Compound, Space group, System, Method, Remark, Result
cubic FeRhBe2, "Fm-3m, No. 225", -, GGA-PBEsol, the magnetic order is undecided, largest atomic moment 1.92 μB; magnetisation 0.62 T; size of the spin polarisation at Fermi level 82 %; lead of parallel spins over the best other order 2 meV per magnetic atom
orthorhombic BaCo(PO4)F, "P2_12_12_1, No. 19", -, r²SCAN+U, -, net magnetic moment 0.00 μB/atom
orthorhombic CaCd2, "Imma, No. 74", -, r²SCAN, -, field gradient Vzz (Ca) -0.58 ×10²¹ V/m²; field gradient's asymmetry (Ca) 0.63; quadrupole coupling size (Ca) 0.569 MHz; highest NQR line (Ca) 0.117 MHz; field gradient Vzz (Cd) 8.41 ×10²¹ V/m²; field gradient's asymmetry (Cd) 0.31
orthorhombic Ca2MgAs2, "Cmc2_1, No. 36", -, r²SCAN+SOC, -, "undoped conductivity over relaxation time (a, 900 K) 0.00078 ×10¹⁸ per Ω m s; undoped conductivity over relaxation time (b, 900 K) 0.00023 ×10¹⁸ per Ω m s; undoped conductivity over relaxation time (c, 900 K) 0.00026 ×10¹⁸ per Ω m s"
monoclinic AgSn2Sb2, "C2/m, No. 12", -, r²SCAN+rVV10, -, reflectance (450 nm) 71 %; reflectance (550 nm) 68 %; reflectance (633 nm) 65 %; reflectance (650 nm) 64 %
orthorhombic La3Ag2Zn2Si4, "Immm, No. 71", -, r²SCAN, -, states at the Fermi level per eV per atom of its element (La 5d) 0.98; states at the Fermi level per eV per atom of its element (La 4f) 0.083; states at the Fermi level per eV per atom of its element (Ag 4d) 0.080; states at the Fermi level per eV per atom of its element (Zn 3d) 0.020; states at the Fermi level per eV per atom of its element (Si 3p) 0.26
rhombohedral CaTiCl6, "R-3, No. 148", -, GGA-PBEsol, -, transverse speed of sound in a polycrystal 2.206 km/s; elastic Debye temperature 250.7 K
orthorhombic Li5PS4Cl2, "Amm2, No. 38", -, r²SCAN, -, mean electron effective mass 1.20 m_e
Fr2BaAm2O7, I4/mmm, -, r²SCAN, -, calculated least direct gap 1.16 eV; calculated band gap with spin-orbit coupling 0.91 eV
triclinic Ba(PF6)F, "P-1, No. 2", -, r²SCAN, -, electron Frohlich coupling 5.73; mean longitudinal polar phonon 35 meV
Sr8Y4CuW3O24, I4/mmm, -, r²SCAN+U+rVV10, -, density 6.00 g/cm³; energy above competing phases 85 meV/atom
CaAs2O6, P-31m, "As and Ca on each other's sites, charge: 0", r²SCAN, -, energy to exchange two nearby atoms 8.32 eV
HfFeAs, Pnma, -, r²SCAN, -, plasma frequency 1.94 eV; rms Fermi velocity 2.46 ×10⁵ m/s; resistivity times mean free path 34.3 ×10⁻¹⁶ Ω m²; lowest plasma frequency 1.92 eV; highest plasma frequency 1.96 eV; resistivity times mean free path along best axis 33.1 ×10⁻¹⁶ Ω m²
SrCa3Al8, R3m, "(0001) surface, ending in half a plane of Al over Ca and 3 Al", r²SCAN, -, work function 2.81 eV
orthorhombic MgVO(AsO4), "P2_12_12_1, No. 19", -, r²SCAN, -, largest spin moment within a sphere 1.44 μB; best other order less best altermagnet -0.7 meV per magnetic atom
tetragonal Zn3WN4, "I-42m, No. 121", "O-for-N substitution, site fraction 1/16", HSE, "doubtful: the run may have ended in a false, metastable or unconverged electronic or spin state", calculated gap between filled and empty levels 0.000 eV